First-principles data

[r2SCAN] FeCo (Imma): resistivity–mean free path product along the worst axis = 8.99 ×10⁻¹⁶ Ω m², transport spin polarization = 64 %